First-principles data

[r²SCAN] Sc3Ge2S [Immm]: first-neighbor distance r(Sc–S) = 2.65 Å, first-neighbor distance r(Sc–Ge) = 2.71 Å
[r²SCAN] TaNbAu6Zn4 [P4/mmm]: electronic density of states near the Fermi level (within about 0.4 eV) = 0.385 states/eV per atom
[HISS] BaSrTi2O6 [Fm-3m], on the r2SCAN structure: calculated band gap E_g = 3.98 eV [measured: Ba0.5Sr0.5TiO3 (alloy, Pm-3m): optical gap = 3.2 eV (film, spin-coated at 8000 rpm on Si(100), annealed 850 C, reflectance Tauc plot)]
[r2SCAN shifted to the HSE06 gap] Na4WO2N2 [P-1]: n (λ = 589 nm, E at 33° to b) = 1.79, principal index of refraction at λ = 589 nm with vibration direction 30° from c = 1.90, refractive index for 589 nm light polarised at an angle of 51° to the a-axis = 2.02
[HSE06] Na2Mn(CO3)(PO4) [P2_1/m]: max. abs. magnetic moment per Mn atom (within atomic spheres) = 3.41 Bohr magnetons
[r²SCAN] Cu2Cd0.375Zn0.625GeS4 [Pmn2_1], random solid solution: ΔH_f = -0.54 eV atom⁻¹
[PBEsol] SiSn [P3m1], +2.4% biaxial strain in the (10-10) plane, other dimensions held: electronic density of states near the Fermi level (within about 0.2 eV) = 0.192 states/eV per atom, unscreened plasma energy averaged over polarisation directions = 2.194 eV, mean ρ_0 × λ over crystal directions = 57.67 10⁻¹⁶ Ω m², ΔE vs. the undeformed cell = 12.14 meV per atom, mean biaxial stress (tension positive) = 2.922 GPa
[r2SCAN+U] Li2MnV(PO4)2(OH)2 [P-1]: splitting between the top valence band and the next same-spin band = 0.18 eV
[r2SCAN+rVV10] ordered WTe1.5Se0.5 [P-6m2]: ΔH_f = -0.19 eV atom⁻¹
[r²SCAN] BaPtGa [P2_13], (110) surface plane: work function φ = 2.16 eV
[r²SCAN] Ca3LaZn8 [P3m1]: worst-axis ρ_0λ = 32.7 ×10⁻¹⁶ Ω m²
[r2SCAN+rVV10 with HSE06 band edges] P6_3mc ZnO (0001)A deposited on P-3m1 MgBr2 (0001): valence band offset (ZnO relative to MgBr2) = -0.270 eV, conduction band offset (ZnO relative to MgBr2) = -3.21 eV
[PBEsol] Ru3Mo4 [I4/mmm]: minimum optical phonon frequency ω_min at the Γ point (imaginary modes negative) = 40.62 1/cm
[DD-RSH-CAM] KZn4P3 [R-3m], Al incorporated on the Zn sublattice, site 6c at 0 0 0.41 (remark: further charges may be stable): trap level E_t − E_v (+/0) = 1.41 eV, trap depth E_c − E_t (+/0) = 0.00 eV
[r²SCAN] Ca3ZnGe3 [C2/m]: N_3d(E_F) of Ca in states/(eV·Ca atom) = 0.23, N_3d(E_F) of Zn in states/(eV·Zn atom) = 0.005, N_4s(E_F) of Ge in states/(eV·Ge atom) = 0.023, N_4p(E_F) of Ge in states/(eV·Ge atom) = 0.14
[r²SCAN] Ti4Cu2In5 [P2/m]: C11 = 171 GPa, C12 = 61.7 GPa, C13 = 58.4 GPa, C22 = 170 GPa, C23 = 65.9 GPa, C33 = 186 GPa
[r2SCAN+U] RbRaUO4 [I4mm]: m_e* = 2.90 m_e
[r²SCAN] Fe4Co8AlSi3 [R-3m]: Bader partial charge averaged over Fe sites = 0.41 e, Bader partial charge averaged over Co sites = -0.48 e, Bader partial charge averaged over Al sites = 1.95 e, Bader partial charge averaged over Si sites = 0.08 e
[r²SCAN] Ni2Ge [P6_3/mmc] (remark: has imaginary modes): most negative vibrational frequency of the lattice = -39 1/cm, maximum phonon frequency = 312 1/cm
[r²SCAN] Sc2NSe [R-3m]: N NQCC (absolute value) = 0.112 MHz, maximum nitrogen nuclear quadrupole resonance (NQR) frequency = 0.084 MHz, zz component of the Se electric-field-gradient tensor in its principal axis system = 8.04 ×10²¹ V/m², η_Q(Se) = 0.00
[r2SCAN+rVV10] GeTeSe [P1] (remark: without LO-TO splitting): highest Γ-point phonon frequency = 288 1/cm
[r²SCAN] Ni2GaGeSi2 [R3m]: calculated density = 6.30 g/cm3, E_compound − E_competing phases = 66 meV per atom, cohesive energy E_c = 4.51 eV atom⁻¹, total DOS at the Fermi energy = 0.22 per eV per atom
[HSE06] CdGaON [Pca2_1], F incorporated on the O sublattice: trap level E_t − E_v (+/0) = 1.63 eV, trap depth E_c − E_t (+/0) = 0.02 eV
[r2SCAN+rVV10] P4/mmm FeNi (001)/P4/mmm TiAlN2 (001) [rock salt (100)] stack: separation work = 3.11 J m⁻², shortest interatomic distance across the interface = 2.01 Å, ΔΦ (FeNi relative to TiAlN2) = 2.81 eV
[r2SCAN+rVV10] Pbcn MgNb2O6(100) on P63/mmc MoSe2(0001): separation work = 0.459 J m⁻², shortest interatomic distance across the interface = 2.69 Å, interfacial dipole shift = -0.102 eV
[r²SCAN] BaAm2Si2S8 [Cc]: 5p-projected electron count per Ba site in the occupied bands = 6.0, barium 5p band centre (filled states only, valence band top at zero) = -12.04 eV, 6d-projected electron count per Am site in the occupied bands = 1.8, 5f-projected electron count per Am site in the occupied bands = 6.3, americium 5f band centre (filled states only, valence band top at zero) = -0.81 eV, 3p-projected electron count per Si site in the occupied bands = 2.2
[r2SCAN with HSE06 band edges] CsCa(N3)3·H2O [P-1], Cs vacancy, in equilibrium with the phases into which the crystal would decompose (remark: further charges may be stable): formation energy at the VBM for charge state 0 = 3.35 eV, formation energy at the VBM for charge state -1 = 4.91 eV
[LAK] CdSiN2 [I-42d]: V/N = 12.1 A^3/atom
[HSE06] YB6 [Pm-3m], +1% uniaxial strain along [111]: calculated band gap E_g = 0.00 eV
[r²SCAN] beta-SrCN2 [R-3m]: minimum optical phonon frequency ω_min at the Γ point (imaginary modes negative) = 207.0 1/cm
[r2SCAN+rVV10 shifted to the HSE06 gap] C14H18F2N6O6 [P-1]: refractive index n (λ → ∞) = 1.69, high-frequency dielectric constant = 2.86, refractive index at 589 nm = 1.73, long-wavelength refractive-index anisotropy = 0.408, birefringence value (Δn) at λ = 589 nm = 0.456, Abbe number (ν_d) = 28
[r2SCAN+U] RbCoAsF6 [P1]: electron effective mass for density of states calculations = 22 m_e, conduction band effective density of states N_c at 300 K = 2.6e+21 cm^-3, energy of the next same-spin conduction band above the lowest conduction band = 0.19 eV, energy of the opposite-spin conduction band minimum above the CBM = 0.79 eV, effective mass of holes = 24 m_e, m_dh* = 8.1 m_e